First-principles data

| Formula | Symmetry | Theory | Result |
|---|---|---|---|
| stannite-type Cu₂HgSiTe₄ | - | HSEsol | unit cell volume (Z = 2) 435.0 Å³ |
| Co2 Ni2 Ru1 Si10 | R3m, rhombohedral | PET-OMat-S (machine-learned potential) | unit cell volume (hexagonal axes) 606.3 Å³; number of formula units Z 3 |
| Pt2 Ti1 | Immm, orthorhombic | r²SCAN | unit cell volume (Z = 2) 91.45 Å³ |
| C15 LuNi₂ | - | PET-OMAD-S (machine-learned potential) | unit cell volume 340.3 Å³; number of formula units Z 8 |
| Pb3Nb2O8 | C2 | PET-OMAD-S (machine-learned potential) | unit cell volume (Z = 2) 410.2 Å³ |
| Al1 Se3 Y1 | R3̄c, rhombohedral | PET-OMat-S+D3(BJ) (machine-learned potential) | unit cell volume (hexagonal axes, 30 atoms) 667.9 Å³ |
| Au1 Rb1 Te3 Y1 | Cmcm, orthorhombic | r2SCAN+rVV10 | unit cell volume (24 atoms) 792.0 Å³ |
| EuPdSi3 | I4mm | r²SCAN | unit cell volume (Z = 2) 179.3 Å³ |